Simulation summary

At the DFT (PBEsol) level, tetragonal ZnTe (zinc telluride) [I4/m] shows a formation energy per atom of -0.3 eV per atom. In experiments on ZnTe (zincblende, F-43m), the formation enthalpy is -120.5 kJ/mol, or -0.6244 eV/atom (298 K).
According to r2SCAN meta-GGA, tetragonal intermetallic In2ZrTi [P4mm] has a formation energy per atom of -0.1 eV per atom.